Calculations on ZnRa2N2 (I4/mmm, tetragonal) with r²SCAN shifted to the HSE06 gap yield a refractive index at long wavelengths of 2.47, an electronic permittivity of 6.11, a refractive index at 589 nm of 2.74, a birefringence at long wavelengths of 0.547, a birefringence at 589 nm of 0.340 and an onset of direct absorption at 1 per μm of 1.56 eV.